compound & space group & method & result \\
\hline
Sr3TiRuO7 & I4mm & SevenNet-l3i5 (machine-learned potential) & cell volume (24 atoms) 320.8 Å³; volume per atom 13.37 Å³ \\
UFe8Al4 & #139 & DFT (r2SCAN) & volume of the unit cell 360.9 Å³; number of atoms in the cell 26 \\
Sn$_{7}$PbO$_{12}$ (tin lead oxide) & P1 & r²SCAN+rVV10 & unit cell volume 283.3 Å³; number of formula units Z 1; volume per atom 14.16 Å³ \\
CuPtO$_{2}$ (copper platinum oxide) & Pmna & DFT (r2SCAN) & unit-cell volume 94.24 Å³; number of formula units Z 2 \\